Simulation summary

crystal & space group & method & remark & B/G & longitudinal sound velocity v$_{L}$ [km s⁻¹] & shear wave velocity [km s⁻¹] & Debye-averaged speed of sound [km s⁻¹] & Debye temp. [K] & κ$_{min}$ [W m⁻¹ K⁻¹] \\
\hline
Ni9IrPt2 & P4/mmm & DFT-r2SCAN & metallic, and in good metals electrons carry most of the heat & 2.38 & 5.23 & 2.71 & 3.04 & 397 & 1.1 \\